[r2SCAN+rVV10] cubic Cs2PtI6 (space group Fm-3m, no. 225): K0 = 14 GPa
[r²SCAN] monoclinic MnNb3O6 (space group C2/m, no. 12), (11-1) surface, terminated by 2 O, with O beneath: mean in-plane tensile surface stress = 0.7 N/m
[r²SCAN] rhombohedral Sc3Pd4In (space group R-3m, no. 166): In 5p orbital occupancy per atom = 2.5, normalized first moment of the occupied In 5p projected density of states about EF = -2.81 eV
[HSE06] orthorhombic SrLaAsO (space group Pmc21, no. 26): computed Eg (direct) = 0.87 eV, computed SOC-corrected band gap = 0.86 eV
[HSE06] rhombohedral Cs3Be2F8 (space group R-3m, no. 166): computed energy gap for one spin direction = 9.87 eV
[r²SCAN] Pt2CuB (space group P63/mmc), (20-23) surface: γ_surf = 1.39 J/m2
[r²SCAN] trigonal MgPt2Zn3Si2 (space group P3m1, no. 156): 5d-projected local density of states at the Fermi level per eV per platinum atom = 0.15, 3d-projected local density of states at the Fermi level per eV per zinc atom = 0.006, 3p-projected local density of states at the Fermi level per eV per silicon atom = 0.38
[HSE06] orthorhombic SrCaZnSbAs (space group Cmc21, no. 36): computed Eg = 0.94 eV